Simulation summary

compound  symmetry  case  method  result
SrLaAgSe3  Cmcm  -  r²SCAN+rVV10  shortest Ag–Se distance 2.62 Å; shortest La–Se distance 3.02 Å; shortest Sr–Se distance 3.10 Å
GaHf₂Ge₃  Amm2  -  r²SCAN  calculated energy band gap 0.0 eV
V₈N  P4₂/mnm  T/K = 600  r²SCAN  frequency at 50% cumulative lattice thermal conductivity 141 cm^-1; frequency at 90% cumulative lattice thermal conductivity 226 cm^-1
Sn₄Ba₃P₆  P2₁/m  -  r²SCAN+rVV10 shifted to the HSE06 gap  RI (λ = 589 nm, ⊥ ab plane) 3.64; index of refraction along a at a wavelength of 589 nm 3.87; refractive index nb at 589 nm 3.90
CaNaP  P4/nmm  -  r²SCAN  atomic volume 23 Å³/atom
Sr2CuO3  Immm  H substituting for O (next to 1 Cu), 1 in 15  MACE-MPA-0 (machine-learned potential)  ΔE_sub 3.2 eV
ZrTe₂  P3̄1c  -  r²SCAN+D4  sliding energy barrier 0.22 meV Å⁻²; barrier height for layer gliding (at the higher-barrier gap where there are two) 0.22 meV Å⁻²
Cu₂C₃N₃H₅I₂  P1̄  -  r²SCAN+rVV10  energy above hull (E_hull) 226 meV per atom; cohesive energy 4.07 eV atom⁻¹; density ρ 3.56 g/cm^3; spin-orbit-corrected formation energy per atom -0.045 eV atom⁻¹
GaPt₈Pd₂  C2/m  -  r²SCAN  density of states at the Fermi level with spin-orbit coupling 1.07 per eV per atom
AlMo₆V₂  C2/m  -  r²SCAN  principal component of the electric field gradient at the vanadium site -2.25 ×10²¹ V/m²; η of the EFG at V 0.75; absolute value of the nuclear quadrupole coupling constant of vanadium 2.83 MHz; highest ν_NQR(V) 0.570 MHz; principal component of the electric field gradient at the aluminum site 0.45 ×10²¹ V/m²; η of the EFG at Al 0.92
Cs3U3SnSe8  R-3m  -  r²SCAN+rVV10  modulus of the U atomic spin moment with SO coupling 2.11 Bohr magnetons; spin contribution to the total magnetic moment with SOC 6.67 μB per formula unit
Pd₂TmSi₂  I4/mmm  -  r²SCAN  pressure dependence ∂νi/∂P of the highest-frequency vibration 7.7 cm-1/GPa; Grüneisen parameter of the highest-frequency mode 2.34; min. Grüneisen γ (modes ≥ 50 cm-1) 1.5; bulk modulus 143 GPa
TiIn₂O₅  Pnma  -  r²SCAN  linear strain along a (%) per 1% increase in volume 0.44; percent change in lattice parameter b per 1% change in volume 0.18; percent c-axis strain at 1% volumetric strain 0.38
PrBS3  Pna21  -  r²SCAN  effective longitudinal optical phonon frequency 30 meV
SnZnIrCa  C2/m  -  r²SCAN  absorption cross section per particle volume (C_abs/V) for a small sphere immersed in water, 400 to 700 nm 22 μm²/μm³; absorption cross section per particle volume (C_abs/V) for a small sphere immersed in water, 700 to 1350 nm 5.8 μm²/μm³
MoTiNbS₆  P3m1  -2% (0001) biaxial strain  r²SCAN+D3(BJ)  cell length a 3.211 Å; c-axis lattice parameter 18.22 Å; density ρ 4.382 g/cm^3; avg. NN distance rNN 2.416 Å; shortest Ti–X distance (X in the first shell) 2.397 Å; distance from titanium to the furthest atom in its first coordination sphere 2.399 Å